Calculated properties

Within SevenNet-l3i5 (machine-learned potential), TaNiSi (F-43m) is found to have a cell volume (12 atoms) of 178.6 Å³.
Within r2SCAN+SOC, RbLiHgF6 (P312) is found to have a cell volume of 155.3 Å³, a number of atoms in the cell of 9 and a volume per atom of 17.26 Å³.
Within SevenNet-0 (machine-learned potential), SnSiC (P-3m1) is found to have a cell volume of 121.7 Å³ and a number of atoms in the cell of 6.
Within DFT (r2SCAN), WBC (Pnma) is found to have a cell volume of 107.4 Å³ and a number of atoms in the cell of 12.
Within SevenNet-0 (machine-learned potential), ZrTi2GeO8 (Pmmm) is found to have a cell volume (Z = 1) of 134.7 Å³.
GaAlNP (P3m1) was studied in DFT (LDA), where its cell volume (Z = 1) equals 60.81 Å³.
Within SevenNet-l3i5 (machine-learned potential), Fe2Co4Pd3Pt3 (Cm) is found to have a cell volume (Z = 2) of 327.9 Å³ and a volume per atom of 13.66 Å³.
rhombohedral silver antimony telluride was studied in DFT (PBEsol), where its cell volume (hexagonal axes, Z = 3) equals 323.5 Å³.